Compound; Symmetry; Theory; Volume of the unit cell [Å³]; Number of formula units Z
Ba2AgZn3; Cm; DFT (r2SCAN); 315.8; 2